## CrW3S8 in P-6m2, hexagonal
r2SCAN+rVV10 results
energy above hull: 48 meV/atom
cohesive energy: 5.32 eV/atom
states at Fermi level: 0.08 per eV per atom
unenhanced Sommerfeld coefficient: 2.4 mJ/(mol K²)
density: 6.64 g/cm³
formation energy with spin-orbit coupling: -0.842 eV/atom

## Sb4S3 in R-3m, rhombohedral
r2SCAN+rVV10 results
energy above hull: 77 meV/atom
cohesive energy: 3.07 eV/atom
states at Fermi level: 0.09 per eV per atom
unenhanced Sommerfeld coefficient: 1.40 mJ/(mol K²)
density: 5.23 g/cm³
formation energy with spin-orbit coupling: -0.143 eV/atom

## Nb12In3Sn in Pmmm, orthorhombic
r2SCAN results
energy above hull: 27 meV/atom
cohesive energy: 5.57 eV/atom
states at Fermi level: 1.49 per eV per atom
unenhanced Sommerfeld coefficient: 56.3 mJ/(mol K²)
density: 8.77 g/cm³
formation energy with spin-orbit coupling: -0.096 eV/atom

## VCrGa in P3m1, trigonal
r2SCAN results
energy above hull: 94 meV/atom
cohesive energy: 3.78 eV/atom
states at Fermi level: 0.34 per eV per atom
unenhanced Sommerfeld coefficient: 2.37 mJ/(mol K²)
density: 7.07 g/cm³

## MgFeRuP2 in I-4m2, tetragonal
r2SCAN results
energy above hull: 78 meV/atom
cohesive energy: 4.43 eV/atom
states at Fermi level: 0.49 per eV per atom
unenhanced Sommerfeld coefficient: 5.80 mJ/(mol K²)
density: 5.79 g/cm³

## Ca2LaIn3 in Cmmm, orthorhombic
r2SCAN results
energy above hull: 6 meV/atom
cohesive energy: 3.15 eV/atom
states at Fermi level: 0.43 per eV per atom
unenhanced Sommerfeld coefficient: 6.06 mJ/(mol K²)
density: 5.33 g/cm³

## Tl5I6 in C2/m, monoclinic
r2SCAN+rVV10 results
energy above hull: 59 meV/atom
cohesive energy: 2.47 eV/atom
states at Fermi level: 0.51 per eV per atom
unenhanced Sommerfeld coefficient: 13.2 mJ/(mol K²)
density: 6.43 g/cm³
formation energy with spin-orbit coupling: -0.537 eV/atom

## Mg6ZnGa5 in Cmmm, orthorhombic
r2SCAN results
energy above hull: 55 meV/atom
cohesive energy: 2.28 eV/atom
states at Fermi level: 0.33 per eV per atom
unenhanced Sommerfeld coefficient: 9.5 mJ/(mol K²)
density: 4.25 g/cm³

## Pd4Pt2Cu3 in C2/m, monoclinic
r2SCAN results
energy above hull: 41 meV/atom
cohesive energy: 4.46 eV/atom
states at Fermi level: 1.16 per eV per atom
unenhanced Sommerfeld coefficient: 24.57 mJ/(mol K²)
density: 13.32 g/cm³
formation energy with spin-orbit coupling: -0.075 eV/atom

## La2YRh4Sb3 in P-4m2, tetragonal
r2SCAN results
energy above hull: 29 meV/atom
cohesive energy: 5.12 eV/atom
states at Fermi level: 0.61 per eV per atom
unenhanced Sommerfeld coefficient: 14.4 mJ/(mol K²)
density: 8.50 g/cm³
formation energy with spin-orbit coupling: -0.982 eV/atom

## Sc2CuAu in Fm-3m, cubic
r2SCAN results
energy above hull: 7 meV/atom
cohesive energy: 4.41 eV/atom
states at Fermi level: 0.58 per eV per atom
unenhanced Sommerfeld coefficient: 5.44 mJ/(mol K²)
density: 7.97 g/cm³
formation energy with spin-orbit coupling: -0.595 eV/atom

## Sr3ScIn12 in P4/mmm, tetragonal
r2SCAN results
energy above hull: 80 meV/atom
cohesive energy: 2.77 eV/atom
states at Fermi level: 0.43 per eV per atom
unenhanced Sommerfeld coefficient: 16.3 mJ/(mol K²)
density: 6.56 g/cm³

## FrPbSn in P4/nmm
r2SCAN results
energy above hull: 31 meV/atom
states at Fermi level: 0.23 per eV per atom
unenhanced Sommerfeld coefficient: 1.65 mJ/(mol K²)
density: 7.00 g/cm³
formation energy with spin-orbit coupling: -0.265 eV/atom

## Y2MgRh4P3 in P-4m2, tetragonal
r2SCAN results
energy above hull: 56 meV/atom
cohesive energy: 5.31 eV/atom
states at Fermi level: 0.36 per eV per atom
unenhanced Sommerfeld coefficient: 8.5 mJ/(mol K²)
density: 7.17 g/cm³

## L21 Ru2VGe
r2SCAN results
energy above hull: 0.0 meV/atom
cohesive energy: 5.71 eV/atom
states at Fermi level: 0.65 per eV per atom
unenhanced Sommerfeld coefficient: 6.16 mJ/(mol K²)
density: 10.1 g/cm³

## LaAc2ThP4 in P2/m, monoclinic
r2SCAN+rVV10 results
energy above hull: 6 meV/atom
cohesive energy: 5.83 eV/atom
states at Fermi level: 0.24 per eV per atom
unenhanced Sommerfeld coefficient: 4.48 mJ/(mol K²)
density: 6.93 g/cm³
formation energy with spin-orbit coupling: -1.770 eV/atom